Calculated properties

ThV2Al20 (Fd-3m) | DFT-r2SCAN | magnetic moment 0.00 μB/formula unit
MoO$_4$Sb (Pna2$_1$) | r²SCAN+rVV10 (remark: the magnetic order is undecided) | magnetic moment 1.00 μB/formula unit
Hg$_2$O$_7$Ta$_2$ (Fd$\bar{3}$m) | r²SCANh | magnetic moment 0.00 μB/formula unit
NbTaV2O8 (Pmmm) | DFT-PBE (remark: another spin order may be lower) | magnetic moment 3.47 μB/formula unit
BaBiHMn (R$\bar{3}$m) | r²SCAN+rVV10 | magnetic moment 0.00 μB/formula unit
AlFe$_8$Mn$_3$S$_{16}$ (Pm) | DFT-r2SCAN | magnetic moment 21.24 μB/formula unit
Mg2PCl (R-3m) | r²SCAN+rVV10 | magnetic moment 0.00 μB/formula unit
Ti4CrC4 (I4/m) | SCAN (remark: other calculations of this phase find no net moment) | magnetic moment 2.73 μB/formula unit
wurtz-stannite CdLi$_2$S$_4$Sn | DFT-HSE06 | magnetic moment 0.00 μB/formula unit
AcPt$_3$Zn$_2$ (P6/mmm) | DFT-PBE | magnetic moment 0.00 μB/formula unit
La4NiPbSb3 (Immm) | DFT-r2SCAN | magnetic moment 0.00 μB/formula unit
L12 Pt$_3$Zn | r²SCANh | magnetic moment 0.00 μB/formula unit
Ga$_2$NiTi$_3$ (P$\bar{6}$m2) | DFT-r2SCAN | magnetic moment 3.32 μB/formula unit
Sc3FeRh2 (P4/mmm) | WC | magnetic moment 0.10 μB/formula unit
AuCsHg$_2$Si$_2$Te$_6$ (P2/c) | r²SCAN+rVV10 | magnetic moment 0.00 μB/formula unit
Ir5CoAl4 (P4/mmm) | DFT-r2SCAN (remark: doubtful: the run may have ended in a false, metastable or unconverged electronic or spin state; other calculations of this phase find no net moment) | magnetic moment 2.94 μB/formula unit
Ta6Ga5 (P63/mmc) | DFT-r2SCAN | magnetic moment 0.00 μB/formula unit
Cl$_3$HO (P2$_1$) | r²SCAN+D4 | magnetic moment 0.00 μB/formula unit
LiMgP (P63mc) | r²SCANh | magnetic moment 0.00 μB/formula unit
Be$_2$I$_5$Rb (P31m) | r²SCAN+rVV10 | magnetic moment 0.00 μB/formula unit
elpasolite AlF$_6$NaRb$_2$ (Fm$\bar{3}$m) | DFT-r2SCAN | magnetic moment 0.00 μB/formula unit
WReSe₄ (P6̄m2) | PBE+D3(BJ) | magnetic moment 0.38 μB/formula unit
F$_2$GaO$_2$V (C2/c) | DFT-r2SCAN (remark: another spin order may be lower) | magnetic moment 2.00 μB/formula unit
Ge$_3$S$_2$Se (Pnma) | r²SCAN+rVV10 | magnetic moment 0.00 μB/formula unit